CoNiRhAl [I-4m2] was studied in PW91 (remark: another spin order may be lower), where its net magnetic moment equals 2.04 μB per formula unit. La2IrGa [Amm2] was studied in r2SCAN+rVV10, where its M_tot per f.u. equals 0.00 μ_B. ferroelectric perovskite CdTiO3 [Pna21] was studied in HSE06, where its magnetic moment per formula unit equals 0.00 μB. Within r²SCAN, Ca2NiN2 [I4/mmm] is found to have a total spin moment per formula unit of 0.00 μB. Within r²SCAN, CoNb2N3 [P-62m] (remark: the magnetic order is undecided) is found to have a magnetic moment per formula unit of 1.81 μB. LiZrCoSi [P-43m] was studied in r²SCAN (remark: another spin order may be lower), where its total spin moment equals 0.84 μB/formula unit. Ba2CuTiN3 [Pmma] was studied in r²SCAN, where its total spin moment per formula unit equals 0.00 μB. Within r²SCAN, NiGeSb [Pbca] is found to have a magnetic moment of 0.00 μB per formula unit. Ag2MnAlF7 [Ima2] was studied in PBE+U, where its total spin moment equals 0.00 μB per formula unit. Pd6Tl2B [P4/mmm] was studied in r²SCAN, where its net magnetic moment equals 0.00 μB per formula unit. Within r²SCAN, Y2CrO6 [P-1] is found to have a total magnetization of 0.00 μB per formula unit. TiCo5Al4 [P4/mmm] was studied in PBEsol, where its magnetic moment equals 0.32 μB/formula unit. Within r2SCAN+D4, SeBr4 [I-43m] is found to have a M_tot per f.u. of 0.00 μ_B. CaNbO3 [Imma] was studied in r²SCAN, where its net moment equals 0.00 μB/formula unit. Be4AlSbTe4 [R3m] was studied in r2SCAN+rVV10, where its magnetic moment equals 0.00 μB per formula unit. LiVO3 [P21/c] was studied in r2SCANh, where its magnetic moment equals 0.00 μB/formula unit.